Formula & Symmetry & Functional & TCR at 300 K [% per K] & 77 K resistivity [μΩ-cm] & Lowest 8 nm nanowire resistivity among the three axes at 300 K [μΩ-cm] & 300 K current-weighted mean free path of conduction electrons [nm] & Drude relaxation time at 300 K [fs] & Electron thermal conductivity k_e at 300 K (WF law) [W/(m K)] \\
\hline
Ca2Ni12As7 & P-6 & PBEsol & 0.36 & 14 & 53 & 2.2 & 8.7 & 8.4 \\
TiSb2 & I4/mcm & r2SCAN & 0.36 & 8.2 & 100 & 16 & 38 & 14 \\
MoNiP & P-62m & r2SCAN & 0.39 & 11 & 120 & 2.5 & 7.1 & 7.7 \\
alpha-WB & I41/amd & PBEsol with spin–orbit coupling & 0.40 & 2.2 & 27 & 7.1 & 9.3 & 44 \\